V₁₅WFe₄ [P4/mmm, no. 123] was studied in r2SCAN, where its density of states at the Fermi energy including spin-orbit interaction equals 0.89 per eV per atom and its E_coh with spin-orbit coupling equals 4.83 eV per atom.
Within r2SCAN, NbCo₄Cu [F-43m, no. 216] (remark: metallic, and in good metals electrons carry most of the heat) is found to have a B/G of 3.17, a longitudinal sound velocity v_L of 5.50 km/s, a S-wave velocity V_S of 2.59 km/s, an average elastic wave velocity v_m of 2.92 km/s, a Θ_D of 378 K and an amorphous limit of the lattice thermal conductivity of 1.1 W m-1 K-1.
Within HSE06+SOC, GaAs0.8125P0.1875/In0.3125Ga0.6875P on AlAs0.1875P0.8125(001) is found to have a conduction band offset of In₀.₃₁₂₅Ga₀.₆₈₇₅P with respect to GaAs₀.₈₁₂₅P₀.₁₈₇₅ of 0.023 eV, a valence band offset of GaAs₀.₈₁₂₅P₀.₁₈₇₅ with respect to In₀.₃₁₂₅Ga₀.₆₈₇₅P of 0.432 eV, a theoretical energy gap of GaAs₀.₈₁₂₅P₀.₁₈₇₅ of 1.649 eV and a theoretical energy gap of In₀.₃₁₂₅Ga₀.₆₈₇₅P of 2.104 eV.
a P-3m1 La₂O₃(0001)/Pmc2₁ ScAlN₂(010) [wurtzite (10-10)] junction was studied in r²SCAN+rVV10 with HSE06 band edges, where its valence band offset of La₂O₃ with respect to ScAlN₂ equals -1.63 eV and its conduction band offset of La₂O₃ with respect to ScAlN₂ equals -0.56 eV.
CoPt2Cu3 [Pmmm] was studied in HSE12s, where its DOS within ~0.2 eV of E_F equals 0.234 states/eV per atom, its spin polarisation of the electronic states near the Fermi level equals -10.68 % and its largest atomic spin magnetic moment equals 2.642 Bohr magnetons.
Within r2SCAN, zircon-type ScPO₄ [I4₁/amd, no. 141] is found to have a frequency of the highest phonon mode of 1203 cm^-1, an ω_LO,max at Γ of 1203 cm^-1, an average phonon frequency ⟨ω⟩ of 506 cm^-1, a Θ_D from the first moment of the phonon DOS of 970 K, a largest phonon band gap of 295 cm^-1 and a zero-point energy (ZPE) of 94.1 meV atom⁻¹.
Ni6CdSb [Fm-3m] was studied in r2SCAN, where its enthalpy of formation equals 0.0 eV per atom.
Within HSE06, the In_Ga-Fe_Ga associate in beta-Ga₂O₃ is found to have a pair binding energy for Fe_Ga⁺¹ + In_Ga⁰ → (Fe_Ga-In_Ga)⁺¹ (isolated defects minus complex) of 0.04 eV, a pair binding energy for Fe_Ga⁰ + In_Ga⁰ → (Fe_Ga-In_Ga)⁰ (isolated defects minus complex) of 0.00 eV and a pair binding energy for Fe_Ga⁻¹ + In_Ga⁰ → (Fe_Ga-In_Ga)⁻¹ (isolated defects minus complex) of 0.02 eV.
LuYV2O8 [I-4m2] was studied in r2SCAN, where its E above hull equals 2 meV atom⁻¹, its atomisation energy per atom equals 6.65 eV per atom and its mass per unit volume equals 5.25 g/cm³.
Within r²SCANh, Ga2Se3 [I41md] is found to have an optical permittivity ε_opt of 5.25, a min ω_opt(Γ) of 50 cm^-1 and a highest phonon frequency at Γ with the non-analytical term correction of 317 cm^-1. Experiment gives Ga2Se3 (phase not stated) an electronic permittivity of 8.9.
CoNi₅ [P4/mmm, no. 123] was studied in r2SCAN, where its EFG V_zz (Co) equals -1.34 ×10²¹ V/m², its EFG asymmetry parameter η at the Co site equals 0.00, its magnitude of C_Q(Co) equals 13.6 MHz and its highest Co NQR frequency equals 2.92 MHz.
TiTaVO₆ [I4₁md, no. 109] was studied in r²SCAN+U, where its V/N equals 11 Å3/atom.
Within r2SCAN, MgCd3O4 [P-4m2] is found to have a lowest zone-center optical phonon frequency (negative if imaginary) of 55.04 cm^-1, a κ_l,avg (300 K) of 12.69 W m-1 K-1, a lattice contribution to the thermal conductivity normal to the c axis at 300 K of 15.18 W m-1 K-1, a c-axis component of the lattice thermal conductivity tensor at 300 K of 7.729 W m-1 K-1 and a lattice thermal conductivity (κ_xx + κ_yy + κ_zz)/3 at 300 K with one isotope per element of 13.16 W m-1 K-1.
Within r2SCAN, ZrCo3B [Pm-3m] is found to have a spectral position of the reflectivity minimum of 630 nm and a reflectance R(λ_dip) of 49 %.
Within r²SCAN+D3(BJ), a two-dimensional crystal of BiInSb₂Se₆ [Cm, no. 8] (1L) is found to have a theoretical direct gap E_g,dir of 1.373 eV.
Y₃Mg₃Pd₂Au [P-62m, no. 189] was studied in r2SCAN, where its EFG V_zz (Y) equals 2.01 ×10²¹ V/m², its EFG asymmetry parameter η at the Y site equals 0.53, its EFG V_zz (Mg) equals 0.42 ×10²¹ V/m², its EFG asymmetry parameter η at the Mg site equals 0.69, its magnitude of C_Q(Mg) equals 2.00 MHz and its highest Mg NQR frequency equals 0.557 MHz.
Within evGW0@r²SCAN, ordered BCl₁.₅I₁.₅ [Pm, no. 6] is found to have a theoretical energy gap of 6.2 eV.
Within HSE06+BSE, MgGeN₂ [I-42d, no. 122] (under 9 GPa pressure) is found to have a BSE refractive index at 589 nm of 2.269.
GdInO3 [Ibca] was studied in HSE06, where its theoretical energy gap equals 3.5 eV.
Within r²SCAN with HSE06 band edges, the point defect Liᵢ in HfS₂ [Fd-3m, no. 227] (remark: Its formation energy is below zero at every Fermi level, so either the crystal takes up this defect in bulk, or a competing phase that would limit it isn't listed) is found to have a charge-state transition level (+1/0) referenced to the VBM of 1.43 eV and a charge-state transition level (+1/0) under the CBM of 0.00 eV.
Sr₂LuInTe₄ [P2/m, no. 10] (under 1 GPa pressure) was studied in HSE12s (remark: doubtful: the gap is so narrow that the bands may be crossed or inverted), where its theoretical direct gap E_g,dir equals 0.821 eV.
Within r²SCAN+U, infinite-layer SrFeO₂ is found to have a square root of the per-axis mean-square displacement (MSD) of Sr at 298 K of 0.076 Å, a square root of the per-axis mean-square displacement (MSD) of Fe at 298 K of 0.071 Å and a square root of the per-axis mean-square displacement (MSD) of O at 298 K of 0.089 Å.
Mn₃Fe₃Te₂O₁₆ [P1, no. 1] was studied in r²SCAN+U, where its onset of opposite-spin states below the top of the valence band equals 0.50 eV and its energy separation between the spin-up and spin-down conduction band minima equals 0.03 eV.
Sr2La2CoW2O12 [R-3m] was studied in spin-polarised G0W0@HSE06 (with r²SCAN+U's spin-orbit coupling added), where its exchange splitting of the conduction band minimum from G0W0 on top of HSE06 including spin-orbit coupling equals 0.12 eV, its G0W0(HSE06) quasiparticle gap including SOC equals 2.96 eV and its onset of unoccupied d states measured from E_C (G0W0+SOC, HSE06 starting point) equals 0.00 eV.
Within r2SCAN, NaYZn₂F₈ [I422, no. 97] is found to have a density of states effective mass for electrons of 0.59 m_0, an effective density of states in the conduction band at 300 K of 1.1e+19 cm^-3, a CB1–CB2 separation of 2.37 eV, a hole effective mass of 3.6 m_0, a hole DOS effective mass of 11 m_0 and a hole effective density of states (Nv) at 300 K of 9.1e+20 cm^-3.
Within r²SCAN+D4, SiSb [C2/m, no. 12] is found to have a net spin moment of 0.0 Bohr magnetons per atom.
Within r²SCAN+U, MnIn₂F₆ [P-1, no. 2] is found to have an average phonon frequency of the Mn atoms of 191 cm^-1, an average phonon frequency of the In atoms of 141 cm^-1 and an average phonon frequency of the F atoms of 259 cm^-1.
ZnMnTeO6 [P-31c] was studied in r²SCAN+U, where its density of states effective mass for electrons equals 3.3 m_0, its effective density of states in the conduction band at 300 K equals 1.5e+20 cm^-3, its energy separation to the next conduction band of the same spin equals 0.02 eV, its hole effective mass equals 3.9 m_0, its hole DOS effective mass equals 4.8 m_0 and its hole effective density of states (Nv) at 300 K equals 2.6e+20 cm^-3.
Within HSE06, Ba4Mg4AlGa3 [I4mm] is found to have a theoretical energy gap of 0.0 eV.
Sn₂CuIn [P4/mmm, no. 123] was studied in PBEsol, where its enthalpy of formation equals 0.2 eV per atom.
Within r2SCAN, marcasite-type RuAs2 [Pnnm] is found to have an rms displacement of Ru along the a axis at 298 K of 0.053 Å, a root mean square displacement (RMSD) of Ru along the crystallographic b axis at 298 K of 0.051 Å, a u_rms,∥c(Ru, 298 K) of 0.050 Å, an rms displacement of As along the a axis at 298 K of 0.056 Å, a root mean square displacement (RMSD) of As along the crystallographic b axis at 298 K of 0.058 Å and a u_rms,∥c(As, 298 K) of 0.063 Å.
Within r²SCAN with HSE06 band edges, the point defect C_N in MgSnN₂ [Pna2₁, no. 33] (4a position with (x, y, z) = (0.08, 0.62, 0.38)) is found to have a charge-state transition level (+3/+1) under the CBM of 2.09 eV, a charge-state transition level (+1/0) referenced to the VBM of 0.54 eV, a charge-state transition level (+1/0) under the CBM of 1.74 eV, a charge-state transition level (0/−1) referenced to the VBM of 1.65 eV and a charge-state transition level (0/−1) under the CBM of 0.62 eV.